Task: estimate the DFT (r2SCAN) result for LaCePt8 in P4/mmm, #123 (periodic 1/1 multilayer).
Answer: calculated density 16.23 g/cc, average nearest-neighbor distance 2.656 Å, cell parameter a 6.445 Å, length of lattice vector c 4.530 Å, average nearest-neighbor distance around La (CN = 8) 2.988 Å and average nearest-neighbor distance around Ce (CN = 8) 2.970 Å